DFT results

At the r²SCAN+rVV10 level, Y6SnTe3S2 (space group C2/m) shows an E_f of -1.7 eV/atom.